Simulation summary

niobium vanadium antimonide (Nb3V3Sb2) in R32 | r²SCAN | cell volume per atom: 17 Å^3/atom
YZn3Cu2 intermetallic in Cmmm | GGA-PBEsol | cell volume per atom: 15 Å^3/atom
palladium selenide (Pd7Se6) in P4/mmm | r²SCAN | cell volume per atom: 19 Å^3/atom
K2PbCuF8 in P-1 | r²SCAN | cell volume per atom: 17 Å^3/atom